Simulation summary

Within GGA-PBEsol, Pt2CdCoO4 (space group P2/m) is found to have a unit cell volume of 93.97 Å³ and a number of atoms in the cell of 8.

orthorhombic GaB2N3 (space group Fmm2) was studied in rVV10, where its unit cell volume equals 256.7 Å³ and its number of atoms in the cell equals 24.

Within GGA-PBE, cubic ordered Zn0.75Cd0.25O (space group Pm-3m) is found to have a unit cell volume (8 atoms) of 89.94 Å³.

Within GGA-PBEsol, cubic SnCsBr3 (space group Pm-3m) is found to have a unit cell volume (Z = 1) of 193.4 Å³.

tetragonal TiNbC2 (titanium niobium carbide) (space group P4/mmm) was studied in GGA-PBE, where its unit cell volume equals 42.97 Å³ and its number of atoms in the cell equals 4.

tetragonal Pd-Au compound Pd5Au (space group P4/mmm) was studied in GGA-PBEsol, where its unit cell volume equals 89.71 Å³ and its number of formula units Z equals 1.

Within r²SCAN, Sr6RhPd2 (space group P21/c) is found to have a unit cell volume (Z = 2) of 635.8 Å³.

monoclinic ordered LaZnAl0.5Ga0.5 (space group Cm) was studied in N12, where its unit cell volume equals 265.0 Å³ and its number of atoms in the cell equals 12.